Computed values

La6YIn5 [Cmmm] | r²SCAN | magnetisation 0.049 T | spin polarisation at Fermi level -2 %
Ti₂WO₆ [#162] | r2SCAN+U | density 6.49 g/cm³ | energy above competing phases 56 meV/atom
K₃Hg₄ [#71] | r²SCAN | unscreened plasma energy of free electrons 3.67 eV | least unscreened plasma energy over polarisations 2.75 eV | lowest plasmon 2.05 eV | width of clear window above plasmon 0.00 eV | plasmonic quality −ε1/ε2 at 633 nm 0.24 | sunlight absorbed by an opaque piece 45 %
Bi₂FeF₈ [#12] | r2SCAN+U | mean electron effective mass 1.30 m_e